Hf2MnB2 (space group P4/mbm)
functional: PBEsol+DMFT
Sommerfeld coefficient γ: 4.190 mJ/(mol K²)

Ba2AgIn4Sn3 (space group P-4m2, #115)
functional: r²SCAN
ΔE_hull: 59 meV per atom
cohesive energy (E_coh): 3.05 eV atom⁻¹
D(E_F): 0.37 per eV per atom
bare electronic specific heat coefficient γ: 8.8 mJ/(mol K²)
density ρ: 6.55 g/cm³
formation energy per atom including spin-orbit coupling: -0.424 eV atom⁻¹

La2Ir3InGa4 (space group P-4m2, #115)
functional: r²SCAN
ΔE_hull: 91 meV per atom
cohesive energy (E_coh): 5.00 eV atom⁻¹
D(E_F): 0.71 per eV per atom
bare electronic specific heat coefficient γ: 16.8 mJ/(mol K²)
density ρ: 10.46 g/cm³
formation energy per atom including spin-orbit coupling: -0.699 eV atom⁻¹

HfYB4 (space group Pmmm, #47)
functional: GGA-PBEsol
lowest Γ-point phonon frequency excluding acoustic modes (imaginary reported as negative): 183.0 cm-1
direction-averaged CLTE at room temperature: 5.376 ppm/K
mode-averaged Grüneisen parameter at room temperature: 1.313
constant-pressure heat capacity at room temperature: 102.42 J/(mol K)
entropy at 298.15 K: 86.34 J/(mol K)

LaPd6As4 (space group P-6m2, #187)
functional: r²SCAN
ΔE_hull: 58 meV per atom
cohesive energy (E_coh): 4.25 eV atom⁻¹
D(E_F): 0.46 per eV per atom
bare electronic specific heat coefficient γ: 11.9 mJ/(mol K²)
density ρ: 9.38 g/cm³

Ca48SnGe7O64 (space group Fm-3m, #225)
functional: a learned potential, harmonic, on a structure that the potential relaxed and DFT didn't
upper-to-lower edge frequency ratio of the lowest phonon band gap (machine-learning potential, 1 if no gap): 1
zero-point vibrational energy (ZPVE) from a machine-learning interatomic potential: 61.5 meV per atom
vibrational entropy at 298 K from a machine-learning potential: 2172 J/(mol K)

NbCo3 (space group R-3m, #166)
functional: r²SCAN
ΔE_hull: 42 meV per atom
cohesive energy (E_coh): 5.17 eV atom⁻¹
D(E_F): 0.69 per eV per atom
bare electronic specific heat coefficient γ: 6.48 mJ/(mol K²)
density ρ: 9.43 g/cm³

orthorhombic RuB2
functional: r²SCAN
lattice vibrational entropy at 50 K: 1.2 J/(mol K)
lattice vibrational entropy at 100 K: 6.6 J/(mol K)
lattice vibrational entropy at 200 K: 22.5 J/(mol K)
lattice vibrational entropy at 298 K: 39.0 J/(mol K)
lattice vibrational entropy at 600 K: 79.8 J/(mol K)
lattice vibrational entropy at 1000 K: 115.2 J/(mol K)

FeCo15Ni4 (space group P4/mmm, #123)
functional: r²SCAN
ΔE_hull: 37 meV per atom
cohesive energy (E_coh): 4.71 eV atom⁻¹
D(E_F): 0.81 per eV per atom
bare electronic specific heat coefficient γ: 38.0 mJ/(mol K²)
density ρ: 9.05 g/cm³

Ni2Pt2Al (space group C2/m)
functional: PBEsol+DMFT
Sommerfeld coefficient γ: 19.360 mJ/(mol K²)

TaVGe4 (space group C2/m, #12)
functional: r²SCAN
ΔE_hull: 137 meV per atom
cohesive energy (E_coh): 4.79 eV atom⁻¹
D(E_F): 0.33 per eV per atom
bare electronic specific heat coefficient γ: 4.62 mJ/(mol K²)
density ρ: 9.43 g/cm³
formation energy per atom including spin-orbit coupling: -0.099 eV atom⁻¹

Ti3Sn (space group I4/mmm, #139)
functional: PBEsol+DMFT
Sommerfeld coefficient γ: 12.664 mJ/(mol K²)

1T-Nb2CS2
functional: r2SCAN+rVV10
ΔE_hull: 36 meV per atom
cohesive energy (E_coh): 6.53 eV atom⁻¹
D(E_F): 0.29 per eV per atom
bare electronic specific heat coefficient γ: 3.40 mJ/(mol K²)
density ρ: 5.41 g/cm³

NiSiP2 (space group P-4m2), -1% biaxial strain in the (001) plane
functional: PBEsol+DMFT
Sommerfeld coefficient γ: 4.140 mJ/(mol K²)

La2Ir3PdGa4 (space group P-4m2)
functional: r²SCAN
ΔE_hull: 4 meV per atom
cohesive energy (E_coh): 5.30 eV atom⁻¹
D(E_F): 0.57 per eV per atom
bare electronic specific heat coefficient γ: 13.5 mJ/(mol K²)
density ρ: 10.82 g/cm³
formation energy per atom including spin-orbit coupling: -0.820 eV atom⁻¹

LaNiAs2 (space group P4/nmm, #129), +2% biaxial strain in the (001) plane, other dimensions held
functional: PBEsol+DMFT
Sommerfeld coefficient γ: 7.496 mJ/(mol K²)

TiPt6In (space group P4/mmm, #123)
functional: r²SCAN
ΔE_hull: 0.0 meV per atom
cohesive energy (E_coh): 5.87 eV atom⁻¹
D(E_F): 0.53 per eV per atom
bare electronic specific heat coefficient γ: 9.92 mJ/(mol K²)
density ρ: 17.74 g/cm³
formation energy per atom including spin-orbit coupling: -0.695 eV atom⁻¹

Ba2MnAs2 (space group Ibam)
functional: r2SCAN+rVV10
lattice vibrational entropy at 50 K: 34.0 J/(mol K)
lattice vibrational entropy at 100 K: 89.0 J/(mol K)
lattice vibrational entropy at 200 K: 164.0 J/(mol K)
lattice vibrational entropy at 298 K: 211.5 J/(mol K)
lattice vibrational entropy at 600 K: 297.0 J/(mol K)
lattice vibrational entropy at 1000 K: 360.5 J/(mol K)

Co7Pd (space group P-6m2), +0.5% biaxial strain in the (10-10) plane
functional: PBEsol+DMFT
Sommerfeld coefficient γ: 137.36 mJ/(mol K²)

Sc3Ag2Ga (space group P4/mmm)
functional: r²SCAN
ΔE_hull: 21 meV per atom
cohesive energy (E_coh): 3.85 eV atom⁻¹
D(E_F): 0.61 per eV per atom
bare electronic specific heat coefficient γ: 8.58 mJ/(mol K²)
density ρ: 5.96 g/cm³

Zr3TiCo4Ge4 (space group Pm, #6), +1.6% uniaxial strain along [100]
functional: PBEsol+DMFT
Sommerfeld coefficient γ: 26.50 mJ/(mol K²)

ZnScAlS4 (space group Imma, #74)
functional: r²SCAN
C_V at 50 K: 27.3 J/(mol K)
C_V at 100 K: 78.4 J/(mol K)
C_V at 200 K: 135.8 J/(mol K)
C_V at 298 K: 154.7 J/(mol K)
C_V at 600 K: 169.4 J/(mol K)
C_V at 1000 K: 172.9 J/(mol K)

Zr8OsRu (space group P-1, #2)
functional: PBEsol+DMFT
Sommerfeld coefficient γ: 29.50 mJ/(mol K²)

Ba3Pb2PaO9 (space group P-3m1, #164)
functional: r²SCAN
ΔE_hull: 37 meV per atom
cohesive energy (E_coh): 5.47 eV atom⁻¹
D(E_F): 0.13 per eV per atom
bare electronic specific heat coefficient γ: 4.7 mJ/(mol K²)
density ρ: 7.87 g/cm³
formation energy per atom including spin-orbit coupling: -2.530 eV atom⁻¹